compound	symmetry	functional	remark	net magnetic moment [μB per formula unit]
orthorhombic Mg2Cr2S5	Cmc21	r²SCAN+rVV10	the magnetic order is undecided	6.00